{"formula": "Y4Pt3Si", "sg": "#25", "xc": "r2SCAN", "hull distance [meV per atom]": 19, "cohesive energy E_c [eV per atom]": 5.99, "N(E_F) [per eV per atom]": 0.62, "band value of the electronic specific heat coefficient [mJ/(mol K²)]": 11.76, "crystal density [g cm⁻³]": 9.02, "E_form (SOC) [eV per atom]": -1.201}
{"formula": "Ca2NiN2", "sg": "C2/m", "xc": "r2SCAN", "hull distance [meV per atom]": 121, "cohesive energy E_c [eV per atom]": 4.41, "N(E_F) [per eV per atom]": 0.07, "band value of the electronic specific heat coefficient [mJ/(mol K²)]": 0.85, "crystal density [g cm⁻³]": 3.68}
{"formula": "TaMoSi", "sg": "#46", "xc": "PBEsol+DMFT", "γ [mJ/(mol K²)]": 6.549}
{"formula": "CuMnCr4Se8", "sg": "#216", "xc": "r2SCAN", "lattice vibrational entropy at 50 K [J/(mol K)]": 42, "lattice vibrational entropy at 100 K [J/(mol K)]": 148, "lattice vibrational entropy at 200 K [J/(mol K)]": 332, "lattice vibrational entropy at 298 K [J/(mol K)]": 459, "lattice vibrational entropy at 600 K [J/(mol K)]": 694, "lattice vibrational entropy at 1000 K [J/(mol K)]": 872}
{"formula": "Sr2Mg3Cu2", "sg": "#12", "xc": "r2SCAN", "hull distance [meV per atom]": 45, "cohesive energy E_c [eV per atom]": 2.42, "N(E_F) [per eV per atom]": 0.49, "band value of the electronic specific heat coefficient [mJ/(mol K²)]": 8.05, "crystal density [g cm⁻³]": 3.50}
{"formula": "TlMn3S6", "sg": "#164", "xc": "r²SCAN+rVV10", "hull distance [meV per atom]": 21, "cohesive energy E_c [eV per atom]": 3.87, "N(E_F) [per eV per atom]": 0.28, "band value of the electronic specific heat coefficient [mJ/(mol K²)]": 6.7, "crystal density [g cm⁻³]": 4.90, "E_form (SOC) [eV per atom]": -0.745}
{"formula": "Tl3Cu2CdF9", "sg": "#164", "xc": "r2SCAN", "hull distance [meV per atom]": 30, "cohesive energy E_c [eV per atom]": 3.53, "N(E_F) [per eV per atom]": 0.11, "band value of the electronic specific heat coefficient [mJ/(mol K²)]": 4.1, "crystal density [g cm⁻³]": 7.72, "E_form (SOC) [eV per atom]": -1.958}
{"formula": "CuAu-ordered Ga2SbAs", "sg": "P-4m2", "xc": "r²SCAN+rVV10", "lattice vibrational entropy at 50 K [J/(mol K)]": 18.4, "lattice vibrational entropy at 100 K [J/(mol K)]": 50.8, "lattice vibrational entropy at 200 K [J/(mol K)]": 104.4, "lattice vibrational entropy at 298 K [J/(mol K)]": 140.8, "lattice vibrational entropy at 600 K [J/(mol K)]": 208.0, "lattice vibrational entropy at 1000 K [J/(mol K)]": 258.8}
{"formula": "Sr3GaGe3", "sg": "C2/m", "xc": "r2SCAN", "hull distance [meV per atom]": 52, "cohesive energy E_c [eV per atom]": 3.47, "N(E_F) [per eV per atom]": 0.23, "band value of the electronic specific heat coefficient [mJ/(mol K²)]": 3.85, "crystal density [g cm⁻³]": 4.87}
{"formula": "NiSn", "sg": "#194", "case": "+1.5% uniaxial strain along [0001]", "xc": "PBEsol+DMFT", "γ [mJ/(mol K²)]": 3.014}
{"formula": "FePt2Cd", "sg": "#123", "xc": "r2SCAN", "hull distance [meV per atom]": 0.0, "cohesive energy E_c [eV per atom]": 4.65, "N(E_F) [per eV per atom]": 0.28, "band value of the electronic specific heat coefficient [mJ/(mol K²)]": 2.68, "crystal density [g cm⁻³]": 14.93, "E_form (SOC) [eV per atom]": -0.352}
{"formula": "La2NiPtSn", "sg": "Pm", "xc": "PBEsol+DMFT", "γ [mJ/(mol K²)]": 9.705}
{"formula": "CoNi", "case": "slab cut parallel to the (001) plane, about 8 Å thick ({10-11} on the underlying hexagonal axes)", "xc": "PBEsol+DMFT", "γ [mJ/(mol K²)]": 61.24}
{"formula": "amorphous W68Zr32", "xc": "r2SCAN", "remark": "a learned potential made the glass", "S_vib at T = 300 K [k_B per atom]": 4.64, "zero point energy E_ZP [meV per atom]": 25.2}
{"formula": "BaPbTc2O8", "sg": "C2/m", "xc": "r2SCAN", "hull distance [meV per atom]": 93, "cohesive energy E_c [eV per atom]": 5.15, "N(E_F) [per eV per atom]": 0.34, "band value of the electronic specific heat coefficient [mJ/(mol K²)]": 9.7, "crystal density [g cm⁻³]": 5.68, "E_form (SOC) [eV per atom]": -1.779}
{"formula": "Sr3PtO6", "sg": "R-3", "xc": "r2SCAN", "lattice vibrational entropy at 50 K [J/(mol K)]": 20, "lattice vibrational entropy at 100 K [J/(mol K)]": 68, "lattice vibrational entropy at 200 K [J/(mol K)]": 162, "lattice vibrational entropy at 298 K [J/(mol K)]": 239, "lattice vibrational entropy at 600 K [J/(mol K)]": 396, "lattice vibrational entropy at 1000 K [J/(mol K)]": 519}
{"formula": "MgCo4B4", "sg": "Cmme", "xc": "r2SCAN", "hull distance [meV per atom]": 0.0, "cohesive energy E_c [eV per atom]": 5.30, "N(E_F) [per eV per atom]": 0.34, "band value of the electronic specific heat coefficient [mJ/(mol K²)]": 7.29, "crystal density [g cm⁻³]": 5.86}
{"formula": "La2Cu2Sn3", "sg": "#63", "xc": "r2SCAN", "hull distance [meV per atom]": 28, "cohesive energy E_c [eV per atom]": 4.24, "N(E_F) [per eV per atom]": 0.24, "band value of the electronic specific heat coefficient [mJ/(mol K²)]": 3.99, "crystal density [g cm⁻³]": 7.42, "E_form (SOC) [eV per atom]": -0.612}
{"formula": "Co3Si", "sg": "Pm-3m", "case": "+1.5% biaxial strain in the (111) plane, other dimensions held", "xc": "PBEsol+DMFT", "γ [mJ/(mol K²)]": 36.304}
{"formula": "MnIr3Ga4", "sg": "#229", "xc": "PBEsol+DMFT", "remark": "not the ground state", "γ [mJ/(mol K²)]": 30.752}
{"formula": "IrCo2Cu2Al", "sg": "#44", "case": "at 12 GPa", "xc": "PBEsol+DMFT", "γ [mJ/(mol K²)]": 51.246}
{"formula": "V4SnB2Se", "sg": "#187", "xc": "PBEsol+DMFT", "γ [mJ/(mol K²)]": 13.032}
{"formula": "Cu5Cr2O10", "sg": "P-1", "xc": "r²SCAN+U", "hull distance [meV per atom]": 67, "N(E_F) [per eV per atom]": 0.14, "band value of the electronic specific heat coefficient [mJ/(mol K²)]": 5.4, "crystal density [g cm⁻³]": 4.76}
{"formula": "ScNi2Si3", "sg": "#139", "xc": "PBEsol+DMFT", "γ [mJ/(mol K²)]": 6.870}